Computed values

compound & space group & theory & remark & cell parameter along the b axis [Å] \\
\hline
BaAuNiF6 & C2 & HSE06 & doubtful: two programs disagree under PBEsol & 9.514 \\